With r²SCAN+U, we obtain for NiHf11O24 (space group #2) a conventional cell volume of 818.6 Å³, a number of atoms in the cell of 72 and a volume per atom of 11.37 Å³.
With r²SCAN, we obtain for Li2BaZrO4 (space group #121) a conventional cell volume (Z = 2) of 225.6 Å³ and a volume per atom of 14.10 Å³.
With PET-OMat-S (machine-learned potential), we obtain for Co2HfSi2 (space group #139) a conventional cell volume of 133.6 Å³, a number of formula units Z of 2 and a volume per atom of 13.36 Å³.
Calculations on HfTeH2 (space group #31) with r²SCAN yield a conventional cell volume of 110.8 Å³ and a number of formula units Z of 2.
Calculations on Si2CO6 (space group #5) with MACE-MPA-0 (machine-learned potential) yield a conventional cell volume (18 atoms) of 193.0 Å³.
Calculations on Ta6AlSn (space group Pm-3) with r²SCAN yield a conventional cell volume of 143.9 Å³ and a number of atoms in the cell of 8.
With SevenNet-0 (machine-learned potential), we obtain for Co2PI (space group #187) a conventional cell volume of 67.43 Å³ and a number of atoms in the cell of 4.
Calculations on AuCoP (space group #129) with r²SCAN+rVV10 yield a conventional cell volume of 82.56 Å³, a number of formula units Z of 2 and a volume per atom of 13.76 Å³.
Calculations on Mg3CdO4 (space group #166) with r²SCAN yield a conventional cell volume (hexagonal axes, 48 atoms) of 490.1 Å³.
Calculations on Sn2GeSi5 (space group Cmm2) with GGA-PBEsol yield a conventional cell volume of 376.9 Å³ and a number of formula units Z of 2.
Calculations on L10 PdNi (space group #123) with RPBE yield a conventional cell volume (Z = 1) of 27.30 Å³.
With MACE-MPA-0 (machine-learned potential), we obtain for BaPbTiSnO6 (space group Imm2) a conventional cell volume (Z = 2) of 303.7 Å³.